First-principles data

AgVTe₄ (C2/m) by r²SCAN+rVV10 -> computed band gap 0.00 eV
La₃AsO (Pm-3m) by r²SCAN+rVV10 -> computed band gap 0.00 eV
carbon diselenide (Cmce), pressurized to 2 GPa by HSE06+D3 -> computed band gap 2.46 eV
Cr2PaSbO8 (I-4m2) by HSE06 hybrid DFT -> computed band gap 1.53 eV
copper sulphate (P2₁/m) by r²SCAN+rVV10 -> computed band gap 1.45 eV
rhombohedral antimony tritelluride, -0.8% [1-100] uniaxial strain by r²SCAN+D3(BJ) -> computed band gap 0.29 eV; vs measured: unstrained Sb2Te3 (R-3m): band gap 0.3 eV (300 K)
Sr2CaSnTe4 (P2/m) by LDA (VWN) -> computed band gap 1.59 eV
LaAuSnTe3 (Cmcm) by r²SCAN+rVV10 -> computed band gap 0.36 eV